Task: estimate the HSE06 + spin-orbit coupling result for free holes in orthorhombic MoO<sub>2</sub>Cl<sub>2</sub>·H<sub>2</sub>O (space group Pmn2<sub>1</sub>, no. 31).
Answer: maximum power factor divided by relaxation time at 300 K 25 ×10¹⁰ W/(m K² s), maximum power factor divided by relaxation time at 600 K 30 ×10¹⁰ W/(m K² s) and maximum power factor divided by relaxation time at 900 K 29 ×10¹⁰ W/(m K² s)

Task: estimate the DFT (r2SCAN) result for tetragonal LaMgSi<sub>2</sub> (space group I4<sub>1</sub>/amd, no. 141).
Answer: average interband contribution to Im(ε) in the 800–2500 nm range 28

Task: estimate the DFT (r2SCAN) result for Sr3Pt7Ag2 (space group R-3m).
Answer: worst-axis resistivity scaling figure of merit ρ<sub>0</sub> × λ 26.7 ×10⁻¹⁶ Ω m²

Task: estimate the vdW-DF-cx result for trigonal TeSe<sub>2</sub> (space group P-3m1, no. 164).
Answer: magnetic moment 0.00 μB per atom